C<sub>2</sub>H<sub>10</sub>As<sub>2</sub>N<sub>2</sub>O<sub>4</sub> (space group C2/c) by r2SCAN+rVV10 -> energy separation between the two highest valence bands 0.03 eV
K<sub>4</sub>CaU<sub>3</sub>S<sub>12</sub> (space group Im-3m) by r2SCAN+rVV10 -> energy separation between the two highest valence bands 0.00 eV
Cs<sub>2</sub>KAuO<sub>2</sub> (space group P4<sub>2</sub>/mnm) by r2SCAN+rVV10 -> energy separation between the two highest valence bands 0.11 eV
NaBa<sub>4</sub>Al<sub>2</sub>B<sub>8</sub>O<sub>18</sub>Cl<sub>3</sub> (space group P4<sub>2</sub>nm) by r2SCAN -> energy separation between the two highest valence bands 0.00 eV
HoAgS<sub>2</sub> (space group P4<sub>3</sub>2<sub>1</sub>2) by r2SCAN -> energy separation between the two highest valence bands 0.00 eV
Tl3AsS4 (space group Pnma) by r2SCAN+rVV10 -> energy separation between the two highest valence bands 0.00 eV
Ba<sub>4</sub>N<sub>2</sub>HCl (space group R-3m) by r2SCAN+rVV10 -> energy separation between the two highest valence bands 0.07 eV
CeZrN<sub>2</sub>Te (space group P2<sub>1</sub>/m) by r2SCAN -> energy separation between the two highest valence bands 0.55 eV
SrSiS3 (space group C2/m) by r2SCAN -> energy separation between the two highest valence bands 0.01 eV
antifluorite sodium polonide by r2SCAN+rVV10 -> energy separation between the two highest valence bands 0.00 eV
C<sub>5</sub>H<sub>7</sub>N<sub>3</sub>S (space group P2<sub>1</sub>/c) by r2SCAN+rVV10 -> energy separation between the two highest valence bands 0.00 eV
C13H9ClF5N (space group Pc) by r2SCAN+rVV10 -> energy separation between the two highest valence bands 0.00 eV
Sr2Hg(BO3)2 (space group C2/m) by r2SCAN -> energy separation between the two highest valence bands 0.51 eV
CdGaAlTe<sub>4</sub> (space group I-4) by r2SCAN+rVV10 -> energy separation between the two highest valence bands 0.00 eV
CsRbAgBi (space group P2<sub>1</sub>/m) by r2SCAN+rVV10 -> energy separation between the two highest valence bands 0.04 eV
RbNaZrS<sub>3</sub> (space group C2/c) by r2SCAN+rVV10 -> energy separation between the two highest valence bands 0.06 eV
K<sub>2</sub>CuMgCl<sub>5</sub> (space group Cmc2<sub>1</sub>) by r2SCAN+rVV10 -> energy separation between the two highest valence bands 0.00 eV
Cs2SrThSe4 (space group P2/m) by r2SCAN+rVV10 -> energy separation between the two highest valence bands 0.07 eV
Ba<sub>2</sub>HfTiS<sub>6</sub> (space group R-3m) by r2SCAN -> energy separation between the two highest valence bands 0.09 eV
Ba<sub>2</sub>Sr<sub>3</sub>CaTe<sub>6</sub> (space group C2/m) by r2SCAN+rVV10 -> energy separation between the two highest valence bands 0.00 eV
RuAsTe (space group P2<sub>1</sub>/c) by r2SCAN -> energy separation between the two highest valence bands 0.56 eV
Na<sub>2</sub>USiO<sub>6</sub> (space group I4<sub>1</sub>/acd) by r2SCAN -> energy separation between the two highest valence bands 0.00 eV
Rb<sub>2</sub>B<sub>2</sub>P<sub>2</sub>S<sub>9</sub> (space group Pmn2<sub>1</sub>) by r2SCAN+rVV10 -> energy separation between the two highest valence bands 0.00 eV
Cs2NaAu3F12 (space group R-3) by r2SCAN -> energy separation between the two highest valence bands 0.00 eV
YCuSnSe3 (space group Cmcm) by r2SCAN -> energy separation between the two highest valence bands 0.00 eV
C<sub>18</sub>H<sub>13</sub>Cl<sub>2</sub>N<sub>3</sub>OS (space group P-1) by r2SCAN+rVV10 -> energy separation between the two highest valence bands 0.18 eV
C<sub>14</sub>H<sub>14</sub>O<sub>2</sub>S (space group Pc) by r2SCAN+rVV10 -> energy separation between the two highest valence bands 0.00 eV
K<sub>6</sub>O<sub>2</sub>IBr (space group P4/mmm) by r2SCAN+rVV10 -> energy separation between the two highest valence bands 0.00 eV
Al2(Se2O5)(SeO3)2 (space group Pc) by r2SCAN -> energy separation between the two highest valence bands 0.00 eV
gallium(III) sulfide (space group R-3m) by r2SCAN+rVV10 -> energy separation between the two highest valence bands 0.06 eV
Mg<sub>2</sub>GeS<sub>4</sub> (space group Pnma) by r2SCAN -> energy separation between the two highest valence bands 0.00 eV
PbTi2O6 (space group C2/m) by r2SCAN -> energy separation between the two highest valence bands 0.07 eV